Computed values

GGA-PBEsol gives AlGaSc2O6 [No. 146] a unit cell volume (hexagonal axes, 30 atoms) of 308.7 Å³.

PET-MAD-S 1.6 (machine-learned potential) gives AuRaOF [No. 129] (remark: doubtful: it relaxed to a cell whose proportions differ from the given one's by over 8%) a unit cell volume (Z = 2) of 145.6 Å³.

r2SCAN+rVV10 gives half-Heusler LiInSn [F-43m] a unit cell volume (Z = 4) of 300.2 Å³.

r²SCAN gives Al4ZnPd3Sr2 [No. 115] a unit cell volume of 202.2 Å³, a number of formula units Z of 1 and a volume per atom of 20.22 Å³.

r2SCAN+rVV10 predicts that Y6GeSb2Se3 [C2/m] has a unit cell volume of 625.0 Å³, a number of formula units Z of 2 and a volume per atom of 26.04 Å³.

HSE gives Mn2Ca3O7 [No. 36] a unit cell volume of 526.6 Å³ and a number of atoms in the cell of 48.

r2SCAN+rVV10 predicts that ReOsAsS3 [No. 4] has a unit cell volume of 192.7 Å³ and a number of formula units Z of 2.

r²SCAN gives Ti2BN [No. 63] a unit cell volume (16 atoms) of 161.4 Å³.

r²SCAN predicts that RhMnGe [No. 189] has a unit cell volume of 133.0 Å³ and a number of atoms in the cell of 9.

GGA-PBE gives Al2YLuO6 [No. 164] a unit cell volume of 118.3 Å³, a number of atoms in the cell of 10 and a volume per atom of 11.83 Å³.

PBE+D3(BJ) predicts that PtHfS4 [No. 10] has a unit cell volume (6 atoms) of 118.8 Å³.

GGA-PBE predicts that Cr3Au2Be2O12 [No. 5] has a unit cell volume (38 atoms) of 660.8 Å³.